Computed values

With r2SCAN with HSE06 band edges, we obtain for interstitial H (H_i) in RbLiHfS3 [Cmcm, orthorhombic] a charge-state transition level (+1/-1) referenced to the VBM of 1.97 eV and a charge-state transition level (+1/-1) under the CBM of 0.54 eV.
Calculations on MgPt4 [I4/m, tetragonal] with r2SCAN yield a 5d-projected local density of states at the Fermi level per eV per platinum atom of 1.09.
With r2SCAN+SOC, we obtain for Sr3Sc2Bi4 [C2/m] (remark: The undoped crystal's own electrons and holes change the coefficient by 10 μV/K or more up to 10¹⁸ per cm³ at 300 K, up to 10²⁰ at 600 K and up to 10²⁰ at 900 K, and the second set's often at heavier doping and lower temperature too. Those values hang on the gap, and on giving electrons and holes the same relaxation time. r2SCAN usually makes a gap too narrow) an undoped conductivity σ divided by scattering time τ at 300 K of 0.033 ×10¹⁸ per Ω m s, an undoped conductivity σ divided by scattering time τ at 600 K of 0.78 ×10¹⁸ per Ω m s and an undoped conductivity σ divided by scattering time τ at 900 K of 2.4 ×10¹⁸ per Ω m s.
With optPBE-vdW, we obtain for Ga3AlP2Sb2 [P3m1, trigonal] (+1% [11-20] uniaxial strain) a DOS within ~0.2 eV of EF of 0.055 states/eV per atom, a strain-induced change in total energy of 0.625 meV atom⁻¹ and a stress along the uniaxial loading direction (positive for tension) of 0.817 GPa.